Compound; Symmetry; Method; Result
Zr₅SnSi₂; I4/mcm; r²SCAN; "electric field gradient (EFG) V_zz at tin nuclei 3.89 ×10²¹ V/m²; asymmetry parameter η of the Sn EFG tensor 0.00; electric field gradient (EFG) V_zz at silicon nuclei 2.85 ×10²¹ V/m²; asymmetry parameter η of the Si EFG tensor 0.37"
C₁₉H₁₆N₂O₂S; P1̄; r²SCAN+rVV10; "electric field gradient (EFG) V_zz at sulfur nuclei -24.5 ×10²¹ V/m²; asymmetry parameter η of the S EFG tensor 0.70; S NQCC (absolute value) 41.1 MHz; position of the highest-frequency peak in the sulfur NQR spectrum 22.2 MHz"
MgPdZn; Imma; r²SCAN; "electric field gradient (EFG) V_zz at magnesium nuclei 0.58 ×10²¹ V/m²; asymmetry parameter η of the Mg EFG tensor 0.51; Mg NQCC (absolute value) 2.80 MHz; position of the highest-frequency peak in the magnesium NQR spectrum 0.803 MHz; electric field gradient (EFG) V_zz at palladium nuclei -11.3 ×10²¹ V/m²; asymmetry parameter η of the Pd EFG tensor 0.11"
MgNiIrSn; I4̄m2; r²SCAN; "electric field gradient (EFG) V_zz at magnesium nuclei -0.66 ×10²¹ V/m²; asymmetry parameter η of the Mg EFG tensor 0.00; Mg NQCC (absolute value) 3.19 MHz; position of the highest-frequency peak in the magnesium NQR spectrum 0.958 MHz; electric field gradient (EFG) V_zz at nickel nuclei -0.72 ×10²¹ V/m²; asymmetry parameter η of the Ni EFG tensor 0.00"
AuInBi; C2/m; r²SCAN+rVV10; "electric field gradient (EFG) V_zz at indium nuclei 3.86 ×10²¹ V/m²; asymmetry parameter η of the In EFG tensor 0.02; In NQCC (absolute value) 72.1 MHz; position of the highest-frequency peak in the indium NQR spectrum 12.0 MHz; electric field gradient (EFG) V_zz at bismuth nuclei 6.94 ×10²¹ V/m²; asymmetry parameter η of the Bi EFG tensor 0.15"
NaLi₃GeO₄; I4₁/a; r²SCAN; "electric field gradient (EFG) V_zz at sodium nuclei 0.52 ×10²¹ V/m²; asymmetry parameter η of the Na EFG tensor 0.84; Na NQCC (absolute value) 1.31 MHz; position of the highest-frequency peak in the sodium NQR spectrum 0.728 MHz; electric field gradient (EFG) V_zz at germanium nuclei 2.70 ×10²¹ V/m²; asymmetry parameter η of the Ge EFG tensor 0.43"
YZnAlGe₂; P3m1; r²SCAN; "electric field gradient (EFG) V_zz at yttrium nuclei 0.61 ×10²¹ V/m²; asymmetry parameter η of the Y EFG tensor 0.00; electric field gradient (EFG) V_zz at zinc nuclei 2.23 ×10²¹ V/m²; asymmetry parameter η of the Zn EFG tensor 0.00; Zn NQCC (absolute value) 6.59 MHz; position of the highest-frequency peak in the zinc NQR spectrum 1.98 MHz"
Ag2B2Se3S; C2; r²SCAN; "electric field gradient (EFG) V_zz at silver nuclei 9.87 ×10²¹ V/m²; asymmetry parameter η of the Ag EFG tensor 0.03; electric field gradient (EFG) V_zz at boron nuclei -0.23 ×10²¹ V/m²; asymmetry parameter η of the B EFG tensor 0.72; B NQCC (absolute value) 0.229 MHz; position of the highest-frequency peak in the boron NQR spectrum 0.124 MHz"
YRu2RhB2; Cmmm; r²SCAN; "electric field gradient (EFG) V_zz at rhodium nuclei -7.18 ×10²¹ V/m²; asymmetry parameter η of the Rh EFG tensor 0.79; electric field gradient (EFG) V_zz at boron nuclei 0.35 ×10²¹ V/m²; asymmetry parameter η of the B EFG tensor 0.14; B NQCC (absolute value) 0.340 MHz; position of the highest-frequency peak in the boron NQR spectrum 0.171 MHz"
Zr₅Ru₄Rh; P4/mmm; r²SCAN; "electric field gradient (EFG) V_zz at rhodium nuclei -2.06 ×10²¹ V/m²; asymmetry parameter η of the Rh EFG tensor 0.00"
Ca₃LaRh; C2/m; r²SCAN; "electric field gradient (EFG) V_zz at lanthanum nuclei 14.2 ×10²¹ V/m²; asymmetry parameter η of the La EFG tensor 0.45; La NQCC (absolute value) 70.6 MHz; position of the highest-frequency peak in the lanthanum NQR spectrum 14.8 MHz; electric field gradient (EFG) V_zz at rhodium nuclei 15.1 ×10²¹ V/m²; asymmetry parameter η of the Rh EFG tensor 0.60"
RbNa₂I₃; Immm; r²SCAN+rVV10; "electric field gradient (EFG) V_zz at rubidium nuclei 0.174 ×10²¹ V/m²; asymmetry parameter η of the Rb EFG tensor 0.86; Rb NQCC (absolute value) 0.562 MHz; position of the highest-frequency peak in the rubidium NQR spectrum 0.314 MHz; electric field gradient (EFG) V_zz at sodium nuclei 0.49 ×10²¹ V/m²; asymmetry parameter η of the Na EFG tensor 0.50"